{"compound": "monoclinic Li6CdBi5", "space_group": "P2/m", "method": "r2SCAN+rVV10", "cell volume (12 atoms) [Å³]": 272.0}